{"formula": "Hg₂Pb₃SnS₆", "sg": "P3m1, No. 156", "xc": "r²SCAN", "unit-cell volume [Å³]": 291.3, "number of formula units Z": 1}